Simulation summary

crystal, symmetry, theory, result
HfTi2Zn2Al2, "P2/m, No. 10", r2SCAN, volume of the conventional unit cell 113.7 Å³; number of formula units Z 1
Cu2AlGaS4, I-4, PBE, volume of the conventional unit cell (16 atoms) 302.8 Å³
tin monoxide, "P213, No. 198", r2SCAN, volume of the conventional unit cell (Z = 4) 145.2 Å³
SrPdGe, P21/c, r2SCAN, volume of the conventional unit cell (12 atoms) 282.6 Å³